Computed values

Compound  Space group  Functional  Result
Zr7N8  Fm-3m  r²SCAN+rVV10  unit cell volume (Z = 4) 754.8 Å³
YIn₇O₁₂  R3, no. 146  r²SCAN  volume of the conventional unit cell (hexagonal axes) 778.8 Å³; number of formula units Z 3; volume per atom 12.98 Å³
Sr₄Ca₄SnGe₃  Pm, no. 6  PET-OMat-S (machine-learned potential)  unit cell volume 385.2 Å³; number of formula units Z 1
CsZnCl₃  R3m, no. 160  r²SCAN  volume of the conventional unit cell (hexagonal axes, Z = 3) 451.5 Å³; volume per atom 30.10 Å³
TiNi₂B₂  I4/mmm, no. 139  r²SCAN+rVV10  conventional cell volume 93.17 Å³; number of atoms in the cell 10; volume per atom 9.317 Å³
thallium indium sulfide  P3₁21, no. 152  r²SCANh  unit-cell volume (12 atoms) 358.2 Å³; volume per atom 29.85 Å³
Ti2V2W3  R-3m  PBEsol  unit cell volume (hexagonal axes, Z = 3) 313.0 Å³
AuCu₂AsTe₄  I4̄2m, no. 121  PBEsol  unit cell volume 433.5 Å³; number of formula units Z 2; volume per atom 27.09 Å³